First-principles data

Ca2Ge3O8 [C2/m] by DFT (r2SCAN) => maximum phonon frequency 748 cm^-1, highest long-wavelength LO phonon frequency ω_LO 748 cm^-1, first moment of the normalized phonon density of states 398 cm^-1, Debye temperature Θ_D based on the mean phonon frequency ⟨ω⟩ 763 K, maximum phonon gap 0 cm^-1, zero-point energy correction 73.9 meV atom⁻¹